Q: What does r²SCAN give for BaLaAl2O6 (Fm-3m)?
A: The unit cell volume is 455.5 Å³ and the number of atoms in the cell is 40.

Task: estimate the GGA-PBEsol result for CrFeB8 (P2/m).
Answer: unit cell volume (10 atoms) 71.48 Å³ and volume per atom 7.148 Å³

Q: What does r²SCAN give for CsK2 (P63/mmc)?
A: The volume of the unit cell (12 atoms) is 1111 Å³ and the volume per atom is 92.56 Å³.

Task: estimate the HSE result for Sc3Si (P6_3/mmc).
Answer: unit cell volume (8 atoms) 160.4 Å³

Task: estimate the r²SCAN result for Sr2NiIrO6 (I4/m).
Answer: unit cell volume (Z = 2) 241.4 Å³ and volume per atom 12.07 Å³

Task: estimate the r²SCAN result for CaTi4Rh5 (P4/mmm).
Answer: volume of the conventional unit cell 158.8 Å³ and number of formula units Z 1

Q: What does r²SCAN give for SnSiGeSe6 (C2)?
A: The cell volume is 1031 Å³, the number of formula units Z is 4 and the volume per atom is 28.65 Å³.

Q: What does PET-OMAD-S (machine-learned potential) give for Ba3Pd3GaSi2Ge6 (Fmm2)?
A: The cell volume is 1247 Å³ and the number of atoms in the cell is 60.